First-principles data

La2Mo2O7 (space group Pnnm) by r2SCAN+U => electron density of states mass 5.5 m_e, effective density of conduction states at 300 K 3.2e+20 per cm³, distance to the next conduction band of its spin 0.00 eV, hole mass 5.4 m_e, hole density of states mass 12 m_e, effective density of valence states at 300 K 9.9e+20 per cm³
Cu7KS4 (space group P1, triclinic) by r²SCAN => electron density of states mass 0.38 m_e, effective density of conduction states at 300 K 5.8e+18 per cm³, distance to the next conduction band 0.98 eV, hole mass 1.1 m_e, hole density of states mass 2.5 m_e, effective density of valence states at 300 K 9.8e+19 per cm³